First-principles data

- F₆GePb (R-3, rhombohedral): DFT-r2SCAN first-step weight loss due to F₂ release 19.3 %